TiVGe (I4/mmm) / r²SCAN / unit cell volume: 180.0 Å³ / number of atoms in the cell: 12
Th2MgTe (Fm-3m) / PBEsol / unit cell volume: 445.1 Å³ / number of formula units Z: 4